Compound	Space group	Case	Theory	Remark	Result
amorphous aluminum silicon calcium oxide (Al0.71Si0.15Ca0.14O1.505)	-	-	r²SCAN+rVV10	a learned potential made the glass	average BEC of Al 2.70 e; average BEC of Ca 2.37 e; average BEC of O -1.80 e; average BEC of Si 3.09 e
HoOs2Si2	I4/mmm	(103) surface, Os termination above Si	r2SCAN	-	displacement of surface osmium atoms away from the middle of the slab -0.12 Å
Ti2Co3Ge	P63/mmc	-	r2SCAN	-	intraband plasma frequency 2.87 eV; rms band velocity at the Fermi level 2.10 ×10⁵ m/s; figure of merit ρ_0λ 13.6 ×10⁻¹⁶ Ω m²; minimum plasma energy ħω_p 2.55 eV; ω_p,max 3.42 eV; ρ_0λ along the best axis 9.90 ×10⁻¹⁶ Ω m²
Ca5Zn4Sn	P4/mmm	-	r2SCAN	-	unscreened free-carrier plasma energy ħω_p 5.49 eV; minimum Drude plasma frequency over polarization directions 4.46 eV; position of the lowest plasmon resonance 11.72 eV; −Re(ε)/Im(ε) at a wavelength of 633 nm 0.51; solar absorptance of an opaque sample 31 %; daylight transmission at 10 nm thickness 38 %
GdCu2	Imma	+3% (001) biaxial strain	vdW-DF2	-	near-Fermi-level density of states (DOS, window half-width ≈ 0.2 eV) 0.803 states/eV per atom; spin polarization near E_F -19.87 %; max. atomic spin moment m_s 6.772 μ_B
Sr2GeTe4	P21/m	-	r²SCAN+rVV10 shifted to the HSE06 gap	-	calculated energy difference ΔE (absorption onset minus band gap) 0.30 eV; threshold energy for direct absorption of 10 per micrometer 2.13 eV; absorption coefficient at 589 nm from direct transitions 9.3 per μm; theoretical maximum power conversion efficiency of a 0.5 μm thick solar cell from direct absorption 20.2 %
TaWSi4	C2/m	-	r2SCAN	-	R at λ = 450 nm 49 %; R at λ = 550 nm 50 %; R at λ = 633 nm 43 %; R at λ = 650 nm 42 %
NiCr2GeO6	R3	-	r²SCAN+U	-	average Bader charge of Ni 1.34 e; average Bader charge of Cr 1.88 e; average Bader charge of Ge 2.50 e; average Bader charge of O -1.27 e